DFT results

B3BiF12 (P6_3/m, no. 176) was studied in DFT-r2SCAN, where its largest ω_LO among the polar modes equals 1316 1/cm. Within r²SCAN+U and HSE06, Ba2V(BO3)2 (C2/m) is found to have a largest ω_LO among the polar modes of 1339 1/cm. CaMn2NP (Cmcm, no. 63) was studied in r²SCAN and HSE06, where its largest ω_LO among the polar modes equals 809 1/cm. S2SeZr (P2_1/m, no. 11) was studied in r²SCAN and r²SCAN+rVV10, where its largest ω_LO among the polar modes equals 530 1/cm. Within DFT-r2SCAN, ordered Mg0.125Zn0.875O (P3m1, no. 156) is found to have a largest ω_LO among the polar modes of 604 1/cm. BeSnAsP (Cc) was studied in DFT-r2SCAN, where its largest ω_LO among the polar modes equals 575 1/cm. Within r²SCAN and HSE06, Gd3CuSnS7 (P63) is found to have a largest ω_LO among the polar modes of 394 1/cm. Within r²SCAN+U and HSE06, CrNaO8W2 (P2/c, no. 13) is found to have a largest ω_LO among the polar modes of 998 1/cm. Nb4O11Sr (P6_322, no. 182) was studied in DFT-r2SCAN, where its largest ω_LO among the polar modes equals 869 1/cm. X1-neodymium monosilicate was studied in DFT-r2SCAN, where its largest ω_LO among the polar modes equals 1036 1/cm. LaMnO6SbSr (Pc, no. 7) was studied in r²SCAN+U and HSE06, where its largest ω_LO among the polar modes equals 678 1/cm. TiSn3O8 (Immm) was studied in DFT-r2SCAN, where its largest ω_LO among the polar modes equals 774 1/cm. Within r²SCAN and r²SCAN+rVV10, silicon ditelluride (P2_1/c, no. 14) is found to have a largest ω_LO among the polar modes of 402 1/cm. SeTe2 (P6_3mc, no. 186) was studied in r²SCAN and r²SCAN+rVV10, where its largest ω_LO among the polar modes equals 204 1/cm. Within r²SCAN+U and HSE06, MnMoO6Ta (P4_2nm, no. 102) is found to have a largest ω_LO among the polar modes of 843 1/cm. Within DFT-r2SCAN, AgGeLa3S7 (P6_3, no. 173) is found to have a largest ω_LO among the polar modes of 430 1/cm. CaCs4F12Ni3 (R-3m, no. 166) was studied in r²SCAN+U and HSE06, where its largest ω_LO among the polar modes equals 478 1/cm. Within DFT-r2SCAN, layered perovskite La2Li2O10Ti3 is found to have a largest ω_LO among the polar modes of 888 1/cm. tetragonal sodium thioantimonate (P-42_1c, no. 114) was studied in DFT-r2SCAN, where its largest ω_LO among the polar modes equals 402 1/cm. Within DFT-r2SCAN, lead(II) phosphate (C2/c, no. 15) is found to have a largest ω_LO among the polar modes of 1100 1/cm. PrTm3S6 (P21/m) was studied in DFT-r2SCAN, where its largest ω_LO among the polar modes equals 352 1/cm. Within r²SCAN+U+rVV10 and HSE06, Br9Cs3Fe2 (P6_3/mmc, no. 194) is found to have a largest ω_LO among the polar modes of 256 1/cm. ErSe2Tl (R-3m, no. 166) was studied in r²SCAN and r²SCAN+rVV10, where its largest ω_LO among the polar modes equals 201 1/cm. ordered ZnW0.5Mo0.5N2 (P-6m2, no. 187) was studied in DFT-r2SCAN, where its largest ω_LO among the polar modes equals 737 1/cm.